We ran r2SCAN+DMFT at 600 K with no U on the anions on CrAg2O2 (space group #164) and found that its ∫σ_DMFT(ω)dω/∫σ_band(ω)dω for ħω below 0.5 eV is 67 %, its visible light transmittance of a 10 nm film (DMFT) is 69.7 %, its solar absorptivity of the planar metal surface from dynamical mean-field theory is 55 %, its DMFT absorption coefficient at 633 nm is 14.4 per μm, its DMFT-calculated reflectivity R at λ = 633 nm is 33 % and its energy gap of the paramagnetic phase in the DMFT optical-response calculation is 0.0 eV.